When 1T-ZrTe2 in P-3m1 is calculated with rVV10, the total magnetic moment per formula unit is 0.00 μB.

We ran PBE on NaMnVO4 in Cmcm, orthorhombic and found that its total magnetic moment per formula unit is 0.00 μB.

We ran r²SCAN+U on CoIrO3 in P63/mmc (remark: the magnetic order is undecided) and found that its total magnetic moment per formula unit is 0.00 μB.

We ran rMGGAC on La2CrRu3P4 in P-4m2, tetragonal (remark: another spin order may be lower) and found that its total magnetic moment per formula unit is 3.28 μB.

When GdRh6Sb4 in P-6m2, hexagonal is calculated with r2SCAN, the total magnetic moment per formula unit is 0.00 μB.

We ran r2SCAN on LiPdCuH2 in R3m, rhombohedral and found that its total magnetic moment per formula unit is 0.00 μB.

We ran r2SCAN on GdMn2AlAs in I4mm, tetragonal (remark: another spin order may be lower) and found that its total magnetic moment per formula unit is 12.05 μB.

When PbSn(AsO4)2 in C2/m, monoclinic is calculated with r2SCAN, the total magnetic moment per formula unit is 0.00 μB.